At the a dielectric-dependent hybrid+SOC level, the LaAl0.75Y0.25O3/CaHf0.25Sn0.75O3 heterojunction grown on SrTiO3(001) shows a valence-band edge of LaAl0.75Y0.25O3 above that of CaHf0.25Sn0.75O3 of 0.624 eV, a theoretical band gap Eg of LaAl0.75Y0.25O3 of 6.404 eV and a theoretical band gap Eg of CaHf0.25Sn0.75O3 of 5.874 eV.